{"formula": "K4Ge2SiTe6", "sg": "P21", "xc": "DFT (r2SCAN)", "net moment [μB/formula unit]": 0.00}
{"formula": "Co7Ni", "sg": "P-6m2", "xc": "BEEF-vdW", "net moment [μB/formula unit]": 11.80}
{"formula": "Si2O3NH", "sg": "R3m", "xc": "r²SCAN+rVV10", "net moment [μB/formula unit]": 0.00}
{"formula": "GdNi3", "sg": "P63/mmc", "xc": "DFT (r2SCAN)", "net moment [μB/formula unit]": 6.53}
{"formula": "Sc2MnMoO6", "sg": "R3", "xc": "DFT (r2SCAN)", "remark": "another spin order may be lower", "net moment [μB/formula unit]": 7.0}
{"formula": "MgHg3Te4", "sg": "P-43m", "xc": "SCAN", "net moment [μB/formula unit]": 0.00}
{"formula": "Li3AmS3", "sg": "R-3", "xc": "DFT (r2SCAN)", "net moment [μB/formula unit]": 6.00}
{"formula": "Y2Ge", "sg": "P-62m", "xc": "r²SCAN+rVV10", "net moment [μB/formula unit]": 1.97}
{"formula": "Ru2ReGa", "sg": "Fm-3m", "xc": "DFT (r2SCAN)", "net moment [μB/formula unit]": 0.00}
{"formula": "Nb2SiO7", "sg": "P2/c", "xc": "r²SCAN+rVV10", "net moment [μB/formula unit]": 0.00}
{"formula": "WNi4Pt5", "sg": "P4/mmm", "xc": "DFT (r2SCAN)", "net moment [μB/formula unit]": 0.00}
{"formula": "SrLa3Co2O8", "sg": "Cm", "xc": "PBE+U", "remark": "the magnetic order is undecided", "net moment [μB/formula unit]": 3.00}